Calculated properties

crystal & space group & functional & largest sphere-integrated spin magnetic moment [Bohr magnetons] \\
\hline
LaCoZn2 & Cmcm & r²SCAN & 1.09 \\